La5GeSe4 (space group I4/m), neutral Se interstitial, 30-atom cell | r2SCAN | near-Fermi-level density of states (DOS, window half-width ≈ 0.4 eV) 0.423 states/eV per atom
Pt3Si (space group C2/m, no. 12), Mn_Si, 1 of 8 replaced | PBEsol | near-Fermi-level density of states (DOS, window half-width ≈ 0.4 eV) 0.444 states/eV per atom | spin polarization P close to the Fermi level 6.74 % | total magnetization of the cell 4.792 Bohr magnetons | maximum site-projected spin moment 3.846 Bohr magnetons
Ge10Si5C (space group Pm, no. 6) | PBEsol | near-Fermi-level density of states (DOS, window half-width ≈ 0.4 eV) 0.102 states/eV per atom
Zr5Sb3P (space group P6_3/mcm, no. 193) | r2SCAN | near-Fermi-level density of states (DOS, window half-width ≈ 0.4 eV) 0.542 states/eV per atom
ZrMo2SnSe8 (space group P2/m, no. 10), under 1 GPa | HSE06 | near-Fermi-level density of states (DOS, window half-width ≈ 0.4 eV) 0.206 states/eV per atom
MoCr2 (space group P6_3/mmc, no. 194) | HISS | near-Fermi-level density of states (DOS, window half-width ≈ 0.4 eV) 0.678 states/eV per atom
TaCo2 (space group Fd-3m), Hf substituting for Ta, 1 in 8 | r2SCAN | near-Fermi-level density of states (DOS, window half-width ≈ 0.4 eV) 0.990 states/eV per atom | spin polarization P close to the Fermi level 2.93 % | maximum site-projected spin moment 1.490 Bohr magnetons
Y2Pt3AlSi4 (space group P-4m2, no. 115), neutral N_i, supercell of 30 atoms | PBEsol | near-Fermi-level density of states (DOS, window half-width ≈ 0.4 eV) 0.315 states/eV per atom
HfZr2PdNi3Sb4 (space group Pm, no. 6), lattice parameters set to HfZr2PdNi3As4 values | PBEsol | near-Fermi-level density of states (DOS, window half-width ≈ 0.4 eV) 0.404 states/eV per atom
TlSe-type In0.5Ga0.5Se | TM | near-Fermi-level density of states (DOS, window half-width ≈ 0.4 eV) 0.130 states/eV per atom
Sc3Ru2Au (space group P4/mmm, no. 123) | MS-B86bl | near-Fermi-level density of states (DOS, window half-width ≈ 0.4 eV) 0.419 states/eV per atom
beta-Ti3Au (space group Pm-3n, no. 223), Pb_Ti, 1 of 24 replaced | r2SCAN+SOC | near-Fermi-level density of states (DOS, window half-width ≈ 0.4 eV) 1.001 states/eV per atom
Hf5MoC6 (space group C2/m, no. 12) | PBEsol | near-Fermi-level density of states (DOS, window half-width ≈ 0.4 eV) 0.285 states/eV per atom
NiCu2Al (space group Cm), neutral Cu vacancy (next to 3 Al and 9 Cu), 36-atom cell | PBEsol | near-Fermi-level density of states (DOS, window half-width ≈ 0.4 eV) 0.533 states/eV per atom
Zr3S2Se2Te2 (space group P-3m1, no. 164), P-3m1 configuration, 0% heteroatomic pairs | LDA | near-Fermi-level density of states (DOS, window half-width ≈ 0.4 eV) 0.295 states/eV per atom
CrNiP (space group P-62m, no. 189) | PBEsol+SOC | near-Fermi-level density of states (DOS, window half-width ≈ 0.4 eV) 0.746 states/eV per atom | maximum site-projected spin moment 2.426 Bohr magnetons | magnitude of the largest atomic orbital magnetic moment 0.017 Bohr magnetons
Ti3Mo3Ge2Si (space group P-62m, no. 189) | r2SCAN-L | near-Fermi-level density of states (DOS, window half-width ≈ 0.4 eV) 0.778 states/eV per atom
TiMoSi (space group Pnma, no. 62), Pt_Mo, 1 of 8 replaced | TM | near-Fermi-level density of states (DOS, window half-width ≈ 0.4 eV) 0.585 states/eV per atom
Ni8AuAgSn2 (space group P3m1, no. 156) | TM | near-Fermi-level density of states (DOS, window half-width ≈ 0.4 eV) 1.035 states/eV per atom
RhIn2 (space group I4/mcm) | r2SCAN+rVV10 | near-Fermi-level density of states (DOS, window half-width ≈ 0.4 eV) 0.462 states/eV per atom
Y2Co5Ni5 (space group Pmmm, no. 47) | optB88-vdW | near-Fermi-level density of states (DOS, window half-width ≈ 0.4 eV) 1.311 states/eV per atom | spin polarization P close to the Fermi level -54.17 % | maximum site-projected spin moment 1.422 Bohr magnetons
YScPt2 (space group P4/mmm) | vdW-DF2 | near-Fermi-level density of states (DOS, window half-width ≈ 0.4 eV) 0.635 states/eV per atom
antiperovskite Sc3InN, Be_In, 1 of 8 replaced | PBEsol | near-Fermi-level density of states (DOS, window half-width ≈ 0.4 eV) 0.440 states/eV per atom
Zr4AuAs (space group P4/mcc, no. 124), Nb_Zr, 1 of 16 replaced | GAM | near-Fermi-level density of states (DOS, window half-width ≈ 0.4 eV) 0.823 states/eV per atom